DFT results

[HSE06] SrPbMo2O8 [#82]: electron effective mass = 1.48 m_0
[r2SCAN+rVV10] C12H6O4S2 [#14]: electron effective mass = 1.50 m_0
[r2SCAN+rVV10] Mg3MnTe4 [#31]: electron effective mass = 6.30 m_0
[r2SCAN] BaLuCuS3 [Cmcm]: electron effective mass = 0.57 m_0
[r2SCAN] HfTa(PO4)3 [R3c]: electron effective mass = 3.20 m_0
[AM05] Mg3Zn4O7 [R3m]: electron effective mass = 0.25 m_0
[r2SCAN+rVV10] CaUAs2 [#166]: electron effective mass = 1.80 m_0
[r2SCAN+rVV10] Rb3Tl3SrBr8 [#166]: electron effective mass = 0.57 m_0
[r2SCAN+rVV10] Rb3LaCe2Se6 [#12]: electron effective mass = 20.00 m_0
[PBEsol+SOC] Rb2AuH5 [#107]: electron effective mass = 1.06 m_0
[r2SCAN+U] manganese(II) chromate [#63]: electron effective mass = 0.99 m_0
[r2SCAN] TbAgSe2 [#109]: electron effective mass = 0.23 m_0
[r2SCAN] InBPSb [R3m]: electron effective mass = 0.32 m_0
[r2SCAN] Y4GaN5 [#71] (remark: doubtful): electron effective mass = 0.30 m_0
[r2SCAN+rVV10] Tl2PbPuCl8 [#10]: electron effective mass = 40.00 m_0
[r2SCAN] KRb2Ag3O6 [#12]: electron effective mass = 0.78 m_0